triclinic Ni1 Rh2 Sr8 (space group P-1) by DFT (r2SCAN) -> magnetization M 0.05 μB/atom
rutile tin(IV) oxide (space group P4_2/mnm), S-for-O substitution by DD-RSH-CAM -> E(+/0) - E_VBM 1.87 eV, E_CBM - E(+/0) 2.27 eV
amorphous As50S50 by r2SCAN+rVV10 (remark: a learned potential made the glass) -> harmonic specific heat at 500 K 0.450 J/g·K, harmonic specific heat at 600 K 0.455 J/g·K
monoclinic Ga2 Sr3 (space group C2/c) by DFT (r2SCAN) -> B0 27 GPa
orthorhombic Ni8 Pd9 W7 (space group Pmmm) by DFT (r2SCAN) -> volume 13.5 A^3/atom
tetragonal thorium(IV) silicate (ThSiO4) (space group I4_1/amd) by DFT (r2SCAN) -> B0 177 GPa
C14H15ClO2S (space group P-1) by r2SCAN+rVV10 -> electron effective mass for density of states calculations 4.0 m₀, effective density of states at the conduction band edge at room temperature 2e+20 per cm³, energy separation to the next conduction band 0.08 eV, valence-band hole effective mass 18 m₀, hole density-of-states effective mass 9.0 m₀, valence band effective density of states Nv at room temperature 6.7e+20 per cm³
triclinic Li8 O11 Ti4 (space group P1) by r2SCAN+U -> volume 9.3 A^3/atom